DFT results

1. Ac₃MnGa₂O₉ (space group C2/m): r2SCAN + spin-orbit coupling magnetocrystalline anisotropy coefficient 0.61 MJ/m³, E_MCA 0.71 meV per magnetic atom, magnetic anisotropy field H_K 6.1 T, magnetic hardness parameter κ 3.50, upper limit of the energy product 12 kJ/m³, magnetization due to electron spin 0.25 T
2. BeZnS2 (space group P3m1), -1% uniaxial strain along [1-100]: r2SCAN energy difference ΔE with respect to the unstrained lattice 0.680 meV atom⁻¹, applied uniaxial stress (σ > 0 for tension) -1.204 GPa
3. Ba₃AgSbO₆ (space group R3̄c): r2SCAN n-type DOS effective mass 0.41 m₀, 300 K effective density of conduction-band states N_C 6.5e+18 per cm³, energy separation between the two lowest conduction bands 1.11 eV, hole mass 3.1 m₀, m*_DOS,h 8.0 m₀, effective density of states at the valence band edge at 300 K 5.6e+20 per cm³
4. Ti₈Ru₃Pd (space group P4/mmm): LDA near-Fermi-level density of states (DOS, window half-width ≈ 0.4 eV) 0.906 states/eV per atom
5. beta-CsBiS₂: r2SCAN+rVV10 and r2SCAN centre of the most intense infrared absorption band 263 cm-1, infrared intensity I_IR of the strongest IR-active phonon 336 km/mol, sum of IR intensities 1435 km/mol, highest polar LO phonon frequency 326 cm-1
6. CaLa₂Se₃ (space group P3̄m1): vdW-DF3-opt2 formation energy from the elements -2.04 eV per atom
7. WCd3Zn4Sn8Sb16 (space group I-4): r2SCAN+rVV10 volumetric mass density 5.89 g/cm³, signed distance to the hull of all other phases (positive above) 110 meV atom⁻¹, cohesive energy of the solid 2.81 eV per atom
8. BaAg₂BiSb (space group P4/nmm): r2SCAN+rVV10 formation energy from the elements -0.56 eV per atom
9. BiSF (space group P3m1): rVV10 formation energy from the elements -1.38 eV per atom
10. NaMn₂MoF₈ (space group Cmmm): r2SCAN+U energy above the ground-state hull 4 meV atom⁻¹, volumetric mass density 3.88 g/cm³
11. Ca12Al14O33 (space group I-4): r2SCAN B/G 1.96, speed of sound (longitudinal) 8.12 km/s, transverse sound velocity 4.48 km/s, average speed of sound 4.99 km/s, θ_D 608 K, κ_ph,min 1.6 W/mK [experiment: Ca12Al14O33 (I-43d): Debye temperature = 604 K (calorimetric, electride C12A7:e-, most free O2- ions replaced by electrons, heat capacity)]
12. delta-GaSe, S_Se defect, 2a site at x = 0, y = 0, z = 0.21, growth conditions giving the lowest defect formation energy: r2SCAN+rVV10 with HSE06 band edges ΔE_f(q = 0) with the Fermi energy at the VBM 0.07 eV
13. CsBiSSe (space group R3m), (0001) biaxial strain, ε = -1.6%: TASK (remark: doubtful) direction-averaged hole mass m_h (harmonic mean) 0.773 m₀
14. Ba₂LaTaO₆ (space group C2/m), under biaxial strain of -3% in the (001) plane, other dimensions fixed: PBEsol energy difference ΔE with respect to the unstrained lattice 26.63 meV atom⁻¹, mean in-plane stress σ_∥ (positive = tensile) -9.544 GPa
15. corundum Al₂O₃ (space group R3̄c), Cuᵢ migration, singly positive: HSE06 migration energy for two-dimensional diffusion in the (0 0 1) plane 1.86 eV
16. CoF₃ (space group C2/c), (311̄) surface, terminated by 2 F, with F beneath: r2SCAN+U outward relaxation of surface F atoms relative to the slab center 0.44 Å
17. film of NiAl(110) on tetragonal GeO₂(100), fit 2: r2SCAN+rVV10 minimum atom–atom distance between film and substrate 1.82 Å, interface dipole potential -1.06 eV
18. Co3MnSe4 (space group P-43m): r2SCAN mean force-constant self-term for Co 120 N/m, mean force-constant self-term for Mn 148 N/m, mean force-constant self-term for Se 128 N/m
19. a-GeO₂/Si₃Ge heterojunction: dielectric-dependent PBE0 (remark: a learned potential made the glass; this method failed its lab check) calculated E_g of the dielectric 6.645 eV
20. HfTa (space group Pm-3m): LDA V/N 18.7 Å^3/atom
21. MgRuF₆ (space group P3̄1c): r2SCAN n-type DOS effective mass 12 m₀, 300 K effective density of conduction-band states N_C 1e+21 per cm³, ΔE to next CB (same spin) 0.02 eV, hole mass 23 m₀, m*_DOS,h 22 m₀, effective density of states at the valence band edge at 300 K 2.6e+21 per cm³
22. Mn₂NiSn₃ (space group Cmmm): PET-OMat-S (machine-learned potential) lowest optical-branch frequency at the BZ center (negative for an imaginary mode) 84.06 cm-1
23. Zn₄Ga₄Al₃ (space group P1̄): r2SCAN second-order elastic constant C45 -0.3 GPa, second-order elastic constant C46 0.3 GPa, second-order elastic constant C56 1.1 GPa
24. VIr (space group Cmcm): r2SCAN total DOS at the Fermi energy calculated with SOC 0.36 per eV per atom, cohesive energy including spin-orbit coupling 6.10 eV per atom